Computed values

| compound | space group | method | result |
|---|---|---|---|
| Ge2SnN4 | P21/m | PET-MAD-S 1.6 (machine-learned potential) | cell volume (Z = 2) 192.4 Å³; volume per atom 13.74 Å³ |
| B4AlSb3As2 | Imm2, orthorhombic | PET-MAD-S 1.6 (machine-learned potential) | cell volume (20 atoms) 359.8 Å³ |
| Sn2S3Se | P-1, triclinic | r2SCAN+D3(BJ) | cell volume (12 atoms) 290.1 Å³; volume per atom 24.18 Å³ |
| TiAlAcSrO6 | P42/mmc, tetragonal | r2SCAN meta-GGA | cell volume (Z = 2) 233.8 Å³ |
| Ni4PdPt3 | Pmm2, orthorhombic | GGA-PBEsol | cell volume 102.8 Å³; number of formula units Z 1; volume per atom 12.85 Å³ |
| MnZnHf | I4mm, tetragonal | GGA-PBEsol | cell volume (Z = 2) 92.50 Å³ |
| Pt3S2Se4 | C2/m, monoclinic | PBE+D3(BJ) | cell volume 345.0 Å³; number of atoms in the cell 18 |
| CdMgSSe | Pmm2, orthorhombic | GGA-PBEsol | cell volume (4 atoms) 101.3 Å³ |